Simulation summary

Compound; Symmetry; Functional; Result
In1 La2 Sc1; P21/m; DFT-r2SCAN; "energy above hull 82 meV/atom; cohesive energy 3.88 eV/atom; states at Fermi level 0.77 per eV per atom; unenhanced Sommerfeld coefficient 7.28 mJ/(mol K²); density 5.89 g/cm³"
Cu1 In4 Y1; Cmcm; DFT-r2SCAN; "energy above hull 60 meV/atom; cohesive energy 3.25 eV/atom; states at Fermi level 0.36 per eV per atom; unenhanced Sommerfeld coefficient 5.10 mJ/(mol K²); density 7.52 g/cm³"
Ru2GeSb; Pmc21; DFT-r2SCAN; "energy above hull 86 meV/atom; cohesive energy 4.91 eV/atom; states at Fermi level 0.29 per eV per atom; unenhanced Sommerfeld coefficient 2.72 mJ/(mol K²); density 9.92 g/cm³; formation energy with spin-orbit coupling -0.153 eV/atom"
Ir1 Mn1 Zr2; P4/mmm; DFT-r2SCAN; "energy above hull 134 meV/atom; cohesive energy 5.91 eV/atom; states at Fermi level 0.84 per eV per atom; unenhanced Sommerfeld coefficient 7.88 mJ/(mol K²); density 9.98 g/cm³; formation energy with spin-orbit coupling -0.480 eV/atom"